{"compound": "hexagonal strontium nickelate", "space_group": "P6_3/mmc", "method": "G0W0+BSE", "E_opt (first bright exciton) [eV]": 3.453, "onset energy of strong light absorption (abs. coeff. 10/μm) [eV]": 3.251}
{"compound": "Hg2PbSiP4", "space_group": "I-4", "method": "MS2", "remark": "doubtful: the gap is so narrow that the bands may be inverted", "directionally averaged hole effective mass (harmonic mean) [m0]": 0.058}
{"compound": "Mg3RuPd2Sn3", "space_group": "P-62m", "system": "119Sn Mössbauer spectrum", "method": "r²SCAN", "δIS (Sn, rel. to CaSnO3 or SnO2) [mm/s]": 1.79, "Sn quadrupole splitting [mm/s]": 1.04, "EFG tensor eigenvalue Vzz for Sn [×10²¹ V/m²]": -11.6, "Sn-site field-gradient asymmetry parameter": 0.71}
{"compound": "PtAu2F8", "space_group": "P2_1/c", "method": "r²SCAN", "magnitude of the spin contribution to the gold magnetic moment in the presence of SOC [μ_B]": 0.48, "total spin mag. moment incl. SO coupling [μB per formula unit]": 1.89}